Computed values

r2SCAN+rVV10 gives K₄Y₃USe₈ (No. 166) a field gradient Vzz (Y) of 1.22 ×10²¹ V/m² and a field gradient's asymmetry (Y) of 0.32.